Calculated properties

1. cinnabar-type HgSe (P3221), (11-20) surface, ending in Hg over 2 Se and 2 Hg, from the bulk band edges: r2SCAN+rVV10 conduction band minimum below the vacuum level 4.52 eV
2. tetragonal Mg8AgIn2 (#123): r2SCAN meta-GGA orbital-resolved DOS at E_F for Ag 4d (eV⁻¹ per Ag atom) 0.027, orbital-resolved DOS at E_F for In 5s (eV⁻¹ per In atom) 0.048, orbital-resolved DOS at E_F for In 5p (eV⁻¹ per In atom) 0.57
3. cubic Ba2ScSnO6 (#225): r2SCAN meta-GGA logarithmic volume derivative of the magnetic moment 0.28
4. Rb2LaBiS4 (P2/m): HSE06 hybrid DFT computed direct band gap 2.901 eV
5. tetragonal Sr6FeTi3O14 (#99): r2SCAN+U modulus of rigidity 89.2 GPa, modulus of elasticity 223 GPa, Poisson's ratio 0.25, mass per unit volume 5.12 g/cc, incompressibility K 150 GPa, Ranganathan–Ostoja-Starzewski anisotropy index 0.04
6. rhombohedral Ca2TaSnO6 (#146): r2SCAN meta-GGA E_f -2.80 eV atom⁻¹
7. monoclinic Ta9Sn2Pb (#12): PET-OMAD-S (machine-learned potential) lowest Γ-point phonon frequency excluding acoustic modes (imaginary reported as negative) 38.48 cm^-1
8. tetragonal ScZrBi (#129): r2SCAN meta-GGA DOS at E_F with SOC 0.87 per eV per atom
9. orthorhombic Rb2CuCl3 (#62), CB electrons: HSE06 + spin-orbit coupling peak relaxation-time-normalized power factor at 300 K 2.6 ×10¹⁰ W/(m K² s), peak relaxation-time-normalized power factor at 600 K 8.2 ×10¹⁰ W/(m K² s), peak relaxation-time-normalized power factor at 900 K 14 ×10¹⁰ W/(m K² s)
10. Ti4Ga3 (P63/m): r2SCAN meta-GGA Ti 3d orbital occupancy per atom 3.0, occupied Ti 3d band center relative to the Fermi level -1.44 eV, Ga 4s orbital occupancy per atom 1.1, occupied Ga 4s band center relative to the Fermi level -6.88 eV, Ga 4p orbital occupancy per atom 2.4, occupied Ga 4p band center relative to the Fermi level -3.13 eV
11. V2B3 deposited on InGaAs2 (001): r2SCAN with HSE06 band edges (remark: this method failed its lab check) electron Schottky barrier -0.17 eV, hole Schottky barrier 0.69 eV
12. SiMgOx glass (Si:Mg = 82:18): r2SCAN meta-GGA (remark: a learned potential made the glass) formation energy -2.902 eV atom⁻¹
13. terlinguaite (Hg2OCl): r2SCAN meta-GGA RMS atomic displacement (Hg, a axis, 298 K) 0.142 Å, root mean square displacement (RMSD) of Hg along the crystallographic b axis at 298 K 0.110 Å, u_rms,∥c(Hg, 298 K) 0.118 Å, RMS atomic displacement (O, a axis, 298 K) 0.111 Å, root mean square displacement (RMSD) of O along the crystallographic b axis at 298 K 0.109 Å, u_rms,∥c(O, 298 K) 0.117 Å
14. triclinic SeF (#1): r2SCAN+rVV10 shifted to the HSE06 gap refractive index (589 nm, 21° from c) 2.15, real part of the refractive index at 589 nm with the electric field 29° off the b axis 2.20, n (λ = 589 nm, E at 5° to a) 3.36
15. tetragonal Ni9Zn2Al (#123): r2SCAN meta-GGA (remark: metallic, and in good metals electrons carry most of the heat) ratio of bulk to shear moduli (K/G) 2.32, P-wave velocity V_P 5.98 km s⁻¹, transverse sound velocity 3.13 km s⁻¹, average acoustic velocity 3.50 km s⁻¹, θ_D 469 K, κ_min 1.4 W/m·K
16. orthorhombic BaHgS2 (#26): r2SCAN + spin-orbit coupling 900 K thermoelectric power (TEP) without doping -594 μV/K